Crystal & Space group & System & Theory & Remark & Result \\
\hline
Mg2TaN3 & Cmc21 & - & r²SCAN & - & largest Pockels coefficient 1.15 pm/V; largest n3r 13.2 pm/V; largest n3r over the permittivity along the field 1.31 pm/V \\
SrCaEr6Ir14Si14 & P4mm & - & r²SCAN & - & volume 17.1 Å³/atom \\
BaMgO2 & P4/nmm & Li on Mg's site & r2SCAN with HSE06 band edges & further charges may be stable & emission width at 300 K (electron capture at charge 0) 0.56 eV \\
NiCu & C2/m & - & r²SCAN & - & resistivity times mean free path along worst axis 13.1 ×10⁻¹⁶ Ω m² \\
Fr2LiTlBr6 & Fm-3m & - & r2SCAN+rVV10 shifted to the HSE06 gap & - & direct absorption at 589 nm 4.5 per μm; efficiency of an ideal solar cell 0.5 μm thick by direct absorption 20.5 % \\
TiTa & P4/nmm & (001)-oriented surface, 6.4 Å thick & r2SCAN+rVV10 & - & density of states within about 0.2 eV of the Fermi level 1.073 states/eV per atom \\
Sr8PtSi2O14 & C2 & O vacancy, 4c site (0.04, 0.5, 0.76), most favorable growth conditions for this defect & r2SCAN with HSE06 band edges & further charges may be stable & formation energy with Fermi level in mid gap 1.49 eV \\
TiVC2 & R-3m & - & r²SCAN & - & bulk modulus 293 GPa \\
C6H12N2O5S & P-1 & - & r2SCAN+rVV10 & - & elastic constant (C11) 30.1 GPa; elastic constant (C12) 21.5 GPa; elastic constant (C13) 17.0 GPa; elastic constant (C22) 36.3 GPa; elastic constant (C23) 16.4 GPa; elastic constant (C33) 44.6 GPa \\
SbSeS5 & P1 & positive charge carriers (holes) & HSE06 + spin-orbit coupling & - & Seebeck coefficient at 900 K (doping 1e+18 per cm³) 761 μV/K; Seebeck coefficient at 900 K (doping 1e+19 per cm³) 562 μV/K; Seebeck coefficient at 900 K (doping 1e+20 per cm³) 364 μV/K; Seebeck coefficient at 900 K (doping 1e+21 per cm³) 165 μV/K \\
Nb6Ru5Pt & C2/m & - & r²SCAN & - & nearest neighbours (Nb–Ru) 2.66 Å; nearest neighbours (Nb–Pt) 2.76 Å \\
tetragonal SiS2 & I-42d & N on S's site & r2SCAN with HSE06 band edges & - & zero phonon line (electron capture at charge 0) 3.14 eV; relaxation energy (electron capture at charge 0) 0.58 eV; mean phonon energy (electron capture at charge 0) 62 meV; lower bound on the Huang Rhys factor (electron capture at charge 0) 9.3; classical barrier to nonradiative capture (electron capture at charge 0) 2.82 eV; emission peak if radiative (electron capture at charge 0) 2.56 eV \\
ZnBeTe2 & R3m & - & r2SCAN shifted to the HSE06 gap + spin-orbit coupling & - & calculated onset above band gap 0.66 eV; onset of direct absorption at 10 per μm 3.68 eV; direct absorption at 589 nm 0.00 per μm; efficiency of an ideal solar cell 0.5 μm thick by direct absorption 4.3 % \\
Au2SiSe2S & Cmc21 & - & PBEsol & - & formation energy -0.20 eV/atom \\
C11H6F5NO2 & P-1 & - & r2SCAN + spin-orbit coupling & - & valence spin splitting 0.00 meV; valence spin splitting coefficient α 0.00 eV Å; conduction spin splitting 0.00 meV; conduction spin splitting coefficient α 0.00 eV Å \\
Cs2Sr2BiSb & P4mm & at 300 K & r2SCAN+rVV10 & - & lattice thermal conductivity 0.89 W/(m K); isotopically pure lattice thermal conductivity 0.89 W/(m K); lattice thermal conductivity in 100 nm grains 0.69 W/(m K); lattice thermal diffusivity 1.0 mm²/s; isochoric heat capacity 0.85 MJ/(m³ K); heat capacity weighted anharmonic linewidth percent of frequency 3.5 \\